First-principles data

* Hf2NbTe2 (space group I4/mmm), sheet, 1 layer: PBEsol+DMFT Sommerfeld coefficient γ 6.095 mJ/(mol K²)
* Y2PtAu (space group Fm-3m, No. 225): r2SCAN meta-GGA lowest zone-center optical phonon frequency (negative if imaginary) 41.83 1/cm, coefficient of linear expansion at 300 K averaged over the three principal axes 13.87 ppm/K, mode-averaged Grüneisen parameter at T = 300 K 2.395, C_p at 300 K 102.36 J/(mol K), standard entropy at 298.15 K 200.20 J/(mol K)